| formula | space group | case | theory | volume per atom [Å3/atom] |
|---|---|---|---|---|
| BaLiAs | No. 187 | P = 1 GPa | PET-OMAD-S (machine-learned potential) | 25.6 |